We ran SevenNet-0 (machine-learned potential) on A15 V3Ga in Pm-3n and found that its unit cell volume is 109.8 Å³ and its number of formula units Z is 2.
We ran HSE06 on FeLiF₆ in No. 148 and found that its unit cell volume (hexagonal axes, Z = 3) is 296.1 Å³.
When ZnHgMgSe₃ in No. 156 is calculated with r2SCAN+D4, the unit cell volume is 154.9 Å³ and the number of formula units Z is 1.
When PaCl₅ (protactinium(V) chloride) in No. 15 is calculated with optB86b-vdW, the unit cell volume (24 atoms) is 715.7 Å³ and the volume per atom is 29.82 Å³.